Simulation summary

Calculations on Mg₂Si₅N₈ in #9 with DFT-r2SCAN yield a refractive index for light polarized along the b axis of 1.952, a refractive index n for polarisation along θ = 13° from z, φ = 0° from x of 1.982 and a refractive index n for polarisation along θ = 77° from z, φ = 180° from x of 1.992. With DFT-r2SCAN, we obtain for K₂ZnSi₂O₆ in #20 a n_a of 1.587, a refractive index for light polarized along the b axis of 1.604 and a n_c of 1.603. With DFT-r2SCAN, we obtain for barium calcium aluminum oxide (BaCaAl₄O₈) in #44 a n_a of 1.701, a refractive index for light polarized along the b axis of 1.718 and a n_c of 1.701. With DFT-r2SCAN, we obtain for β-Na₂ThF₆ a refractive index for light polarized perpendicular to the c axis of 1.496 and a n_c of 1.543. With r²SCAN and r²SCAN+rVV10, we obtain for MgCd4Te5 in I-4m2 a refractive index for light polarized perpendicular to the c axis of 2.622 and a n_c of 2.602. Calculations on sodium tetraphenylboron (C₂₄H₂₀BNa) in #121 with r²SCAN and r²SCAN+rVV10 yield a refractive index for light polarized perpendicular to the c axis of 1.693 and a n_c of 1.627. Calculations on Ba4CaCu2O6(CO3) in Amm2 with DFT-r2SCAN yield a n_a of 1.952, a refractive index for light polarized along the b axis of 2.040 and a n_c of 2.064. Calculations on yttrium silver magnesium fluoride (YAgMgF₆) in #102 with DFT-r2SCAN yield a refractive index for light polarized perpendicular to the c axis of 1.491 and a n_c of 1.526.